{"formula": "GaSb", "xc": "PBEsol", "unit cell volume [Å³]": 228.3, "number of atoms in the cell": 8}
{"formula": "HgO", "sg": "P63mc, no. 186", "xc": "PBEsol", "unit cell volume [Å³]": 346.2, "number of formula units Z": 10}
{"formula": "full-Heusler InFeCo2", "xc": "PBE", "unit cell volume (16 atoms) [Å³]": 213.6}
{"formula": "MgCdZn2Te3S", "sg": "Cm", "xc": "SevenNet-0+D3(BJ) (machine-learned potential)", "unit cell volume [Å³]": 451.7, "number of formula units Z": 2}
{"formula": "NbRh", "sg": "P4/mmm", "xc": "SCAN", "unit cell volume [Å³]": 30.90, "number of atoms in the cell": 2}
{"formula": "NbNaO3", "sg": "R3m, no. 160", "xc": "PET-OMat-S (machine-learned potential)", "unit cell volume (hexagonal axes, 15 atoms) [Å³]": 196.2}
{"formula": "Be38Pt9HfLu2Li4", "sg": "Imm2, no. 44", "xc": "r²SCAN", "unit cell volume (108 atoms) [Å³]": 1083}
{"formula": "GdBaF5", "sg": "C2/c, no. 15", "xc": "PBE", "unit cell volume [Å³]": 445.5, "number of formula units Z": 4}